DFT results

## Ga4 Pt2 Sr3 in C2/m
DFT (r2SCAN) results
density of states at the Fermi level: 0.53 per eV per atom